First-principles data

Task: estimate the r2SCAN+rVV10 result for C₅H₈F₄N₂O (C2/c, No. 15).
Answer: mean C Bader volume 7.3 Å3, mean H Bader volume 5.7 Å3, mean O Bader volume 13.7 Å3, mean N Bader volume 9.3 Å3 and mean F Bader volume 13.7 Å3

Q: What does r²SCAN give for TaNi₇Pt₄ (P-1, No. 2)?
A: The mean Ta Bader volume is 11.8 Å3, the mean Ni Bader volume is 10.7 Å3 and the mean Pt Bader volume is 16.8 Å3.

Q: What does r²SCAN give for Sr₂MgAg₂ (C2/c, No. 15)?
A: The mean Sr Bader volume is 23.1 Å3, the mean Mg Bader volume is 20.5 Å3 and the mean Ag Bader volume is 40.2 Å3.

Q: What does r²SCAN give for Sc₃Ag₄ (I4/mmm, No. 139)?
A: The mean Sc Bader volume is 13.5 Å3 and the mean Ag Bader volume is 23.8 Å3.

Q: What does r2SCAN+rVV10 give for Cs₃PrAc₂Se₆ (C2/m, No. 12)?
A: The mean Cs Bader volume is 39.7 Å3, the mean Pr Bader volume is 21.4 Å3, the mean Ac Bader volume is 26.3 Å3 and the mean Se Bader volume is 41.8 Å3.

Task: estimate the r²SCAN result for LiNiPaSe3 (P21/m).
Answer: mean Li Bader volume 3.8 Å3, mean Ni Bader volume 11.9 Å3, mean Pa Bader volume 20.2 Å3 and mean Se Bader volume 29.9 Å3

Q: What does r2SCAN+rVV10 give for K₃PaBr₆ (P2₁/c, No. 14)?
A: The mean K Bader volume is 22.2 Å3, the mean Pa Bader volume is 23.5 Å3 and the mean Br Bader volume is 44.9 Å3.

Task: estimate the r2SCAN+U result for Ba3U2PuO9 (C2/m).
Answer: mean Ba Bader volume 25.1 Å3, mean U Bader volume 16.0 Å3, mean Pu Bader volume 17.6 Å3 and mean O Bader volume 15.3 Å3

Q: What does r²SCAN give for NiRuPt₁₄ (Amm2, No. 38)?
A: The mean Ni Bader volume is 10.1 Å3, the mean Ru Bader volume is 13.4 Å3 and the mean Pt Bader volume is 15.5 Å3.

Q: What does r2SCAN+rVV10 give for Tl2LaNpSe4 (P2/m)?
A: The mean Tl Bader volume is 31.8 Å3, the mean La Bader volume is 22.1 Å3, the mean Np Bader volume is 22.5 Å3 and the mean Se Bader volume is 34.7 Å3.

Q: What does r²SCAN give for HfAgIn₂ (P4/mmm, No. 123)?
A: The mean Hf Bader volume is 16.6 Å3, the mean Ag Bader volume is 21.0 Å3 and the mean In Bader volume is 22.1 Å3.

Q: What does r²SCAN give for BaAg₄In (F-43m, No. 216)?
A: The mean Ba Bader volume is 24.4 Å3, the mean Ag Bader volume is 21.1 Å3 and the mean In Bader volume is 27.2 Å3.

Task: estimate the r²SCAN result for Ba₄Pt₃Zn (Pmm2, No. 25).
Answer: mean Ba Bader volume 29.3 Å3, mean Pt Bader volume 34.5 Å3 and mean Zn Bader volume 27.8 Å3

Q: What does r²SCAN give for Mg16RhAl12 (R3m)?
A: The mean Mg Bader volume is 7.9 Å3, the mean Rh Bader volume is 32.4 Å3 and the mean Al Bader volume is 33.1 Å3.

Task: estimate the r²SCAN result for Ca₃PtAl₃Sn₂ (P-62m, No. 189).
Answer: mean Ca Bader volume 13.9 Å3, mean Pt Bader volume 38.7 Å3, mean Al Bader volume 14.8 Å3 and mean Sn Bader volume 38.9 Å3

Q: What does r²SCAN give for Dy₂Rh₃Ge₅ (Ibam, No. 72)?
A: The mean Dy Bader volume is 16.6 Å3, the mean Rh Bader volume is 19.3 Å3 and the mean Ge Bader volume is 17.1 Å3.

Q: What does r²SCAN give for La₂Pt₄AuSi₃ (P-4m2, No. 115)?
A: The mean La Bader volume is 20.2 Å3, the mean Pt Bader volume is 23.0 Å3, the mean Au Bader volume is 19.8 Å3 and the mean Si Bader volume is 12.9 Å3.

Task: estimate the r²SCAN result for Sr₂Pd₄Ga₃Sn (P-4m2, No. 115).
Answer: mean Sr Bader volume 18.6 Å3, mean Pd Bader volume 23.6 Å3, mean Ga Bader volume 17.6 Å3 and mean Sn Bader volume 23.0 Å3

Q: What does r2SCAN+rVV10 give for NaTl₂NpS₄ (P2/m, No. 10)?
A: The mean Na Bader volume is 9.0 Å3, the mean Tl Bader volume is 29.2 Å3, the mean Np Bader volume is 18.5 Å3 and the mean S Bader volume is 29.2 Å3.

Q: What does r²SCAN give for Zr₃Cu₉Al₂ (Immm, No. 71)?
A: The mean Zr Bader volume is 14.6 Å3, the mean Cu Bader volume is 15.7 Å3 and the mean Al Bader volume is 8.9 Å3.

Task: estimate the r²SCAN result for YNiCuIn (F-43m, No. 216).
Answer: mean Y Bader volume 14.4 Å3, mean Ni Bader volume 17.7 Å3, mean Cu Bader volume 16.9 Å3 and mean In Bader volume 20.7 Å3

Task: estimate the r2SCAN+U result for SrV₂O(PO₄)₂ (Pnma, No. 62).
Answer: mean Sr Bader volume 16.9 Å3, mean V Bader volume 8.4 Å3, mean P Bader volume 2.8 Å3 and mean O Bader volume 15.2 Å3

Q: What does r2SCAN+rVV10 give for Cs2SnAs2 (Ibam)?
A: The mean Cs Bader volume is 42.4 Å3, the mean Sn Bader volume is 22.9 Å3 and the mean As Bader volume is 44.1 Å3.

Task: estimate the r²SCAN result for Mg5In6Bi (Immm).
Answer: mean Mg Bader volume 8.7 Å3, mean In Bader volume 34.7 Å3 and mean Bi Bader volume 36.2 Å3

Q: What does r²SCAN give for MnGa2S4 (I-4)?
A: The mean Mn Bader volume is 14.1 Å3, the mean Ga Bader volume is 12.5 Å3 and the mean S Bader volume is 28.5 Å3.

Q: What does r²SCAN give for Np₄PuS₁₀ (I4/m, No. 87)?
A: The mean Np Bader volume is 18.6 Å3, the mean Pu Bader volume is 18.5 Å3 and the mean S Bader volume is 24.9 Å3.

Q: What does r²SCAN give for YPb₃ (Pm-3m, No. 221)?
A: The mean Y Bader volume is 18.8 Å3 and the mean Pb Bader volume is 32.0 Å3.

Task: estimate the r²SCAN result for ScAuSi (P-6m2).
Answer: mean Sc Bader volume 10.9 Å3, mean Au Bader volume 24.9 Å3 and mean Si Bader volume 17.2 Å3

Q: What does r²SCAN give for SrCa₂Ga (Pnma, No. 62)?
A: The mean Sr Bader volume is 27.9 Å3, the mean Ca Bader volume is 23.1 Å3 and the mean Ga Bader volume is 69.2 Å3.

Q: What does r²SCAN give for SrPt₄Si₄ (I422, No. 97)?
A: The mean Sr Bader volume is 19.8 Å3, the mean Pt Bader volume is 25.2 Å3 and the mean Si Bader volume is 10.7 Å3.

Task: estimate the r2SCAN+rVV10 result for CsMgAsCl₆ (P312, No. 149).
Answer: mean Cs Bader volume 38.6 Å3, mean Mg Bader volume 5.5 Å3, mean As Bader volume 13.9 Å3 and mean Cl Bader volume 32.1 Å3

Task: estimate the r2SCAN+U result for Ba₂YFeO₅ (P2₁/c, No. 14).
Answer: mean Ba Bader volume 24.5 Å3, mean Y Bader volume 12.3 Å3, mean Fe Bader volume 10.0 Å3 and mean O Bader volume 15.8 Å3